Computed values

formula; symmetry; theory; result
KNa13Ra7Ba14Hg7As14S14; P3; HSE06; calculated band gap 1.6 eV
SrRh6Si4; P-6m2; r2SCAN; formation energy -0.9 eV/atom
InGa2Sb3; Imm2; HSE06; calculated band gap 0.5 eV
GdMoO4F; P2_1/c; r2SCAN; "rms displacement along one axis at 298 K (Gd) 0.078 Å; rms displacement along one axis at 298 K (Mo) 0.080 Å; rms displacement along one axis at 298 K (O) 0.108 Å; rms displacement along one axis at 298 K (F) 0.116 Å"
NaTaO2; P6_3/mmc; r2SCAN; calculated band gap 1.8 eV
HfFe6Sn6; P6/mmm; r2SCAN; formation energy 0.0 eV/atom
Y2(CN2)3; R-3c; r2SCAN; highest polar longitudinal frequency 2253 cm-1
cubic CaS(100) deposited on cubic MgSe(100), fit 2; -; r²SCAN+rVV10; "work of separation 0.332 J/m²; shortest distance across 2.59 Å; interface dipole -0.623 eV"